Simulation summary

formula  space group  theory  remark  result
Cl8 Cu2 Os1 Tl1  P-1, no. 2  r²SCAN+rVV10  -  unit-cell volume (Z = 1) 290.0 Å³
Ca2 Co3 Zn1  R-3m, no. 166  MACE-MPA-0 (machine-learned potential)  -  unit-cell volume (hexagonal axes) 297.5 Å³; number of atoms in the cell 18
CuC$_{3}$N$_{2}$H$_{4}$Cl$_{3}$  P-1, no. 2  r²SCAN+rVV10  -  unit-cell volume (26 atoms) 327.9 Å³
cobalt(II) aluminate spinel  -  DFT (r2SCAN)  -  unit-cell volume 530.3 Å³; number of atoms in the cell 56
Sc4Al3N7  R3m  HSE12s  -  unit-cell volume (hexagonal axes) 415.7 Å³; number of formula units Z 3
Ba1 Hg1 S2  Pmc2$_{1}$, no. 26  r²SCAN+rVV10  -  unit-cell volume (16 atoms) 445.1 Å³
In2GaAsSb2  I-4m2  optB86b-vdW  -  unit-cell volume 374.6 Å³; number of formula units Z 2; volume per atom 31.22 Å³
Ca1 F6 K2 V1  Fm-3m, no. 225  r²SCAN+U  -  unit-cell volume (40 atoms) 622.4 Å³
Se3 Si1 Y1  P2$_{1}$/c, no. 14  DFT (r2SCAN)  -  unit-cell volume 490.4 Å³; number of formula units Z 4
MgCd3Se4  P-43m  MACE-MPA-0 (machine-learned potential)  -  unit-cell volume (8 atoms) 235.6 Å³
O3 Pt2 Rb1  R-3m, no. 166  DFT-PBE  -  unit-cell volume (hexagonal axes) 679.7 Å³; number of formula units Z 6
Nb2 Se3  P2$_{1}$/m, no. 11  DFT-PBEsol  -  unit-cell volume 194.5 Å³; number of atoms in the cell 10
UB2  P6/mmm  DFT (r2SCAN)  -  unit-cell volume (3 atoms) 33.42 Å³
MoP$_{2}$ (molybdenum diphosphide)  C2/m, no. 12  DFT-PBE  -  unit-cell volume (12 atoms) 176.6 Å³; volume per atom 14.72 Å³
ZrSiC2  Pm  DFT-PBE  -  unit-cell volume 253.9 Å³; number of atoms in the cell 20
MnFePd2  P4/mmm  DFT-PBE  not the ground state  unit-cell volume (4 atoms) 57.80 Å³
O8 Si3 Sn1  C2/m, no. 12  DFT-PBEsol  -  unit-cell volume 214.5 Å³; number of formula units Z 2
Al2 As5 Ga2 In1  R3m, no. 160  DFT-PBEsol  -  unit-cell volume (hexagonal axes) 719.2 Å³; number of formula units Z 3; volume per atom 23.97 Å³
Sn1 Te5 Zn4  I4/mmm, no. 139  DFT (r2SCAN)  -  unit-cell volume (20 atoms) 505.8 Å³
Al2 Fe2 In1 Mn1  I4/mmm, no. 139  HSE12  doubtful: the cell isn't fully relaxed  unit-cell volume 377.6 Å³; number of atoms in the cell 24
O6 Si2 Zr1  C222, no. 21  PET-OMAD-S (machine-learned potential)  -  unit-cell volume (Z = 2) 308.1 Å³
Mg2Zn3CdS2Se4  P1  DFT (r2SCAN)  -  unit-cell volume (Z = 1) 284.4 Å³; volume per atom 23.70 Å³
Cu1 In1 Sn1  Amm2, no. 38  DFT-PBEsol  -  unit-cell volume (Z = 2) 121.4 Å³; volume per atom 20.24 Å³
rock-salt tantalum(IV) carbide  Fm-3m, no. 225  hybrid DFT (HSE06)  -  unit-cell volume (Z = 4) 88.08 Å³